Simulation summary

We ran HSE06 + spin-orbit coupling on CB electrons in pyrochlore calcium pyroantimonate and found that its S at carrier concentration 1e+18 cm⁻³ and T = 300 K is -339 μV/K, its S at carrier concentration 1e+19 cm⁻³ and T = 300 K is -156 μV/K and its S at carrier concentration 1e+20 cm⁻³ and T = 300 K is -43 μV/K.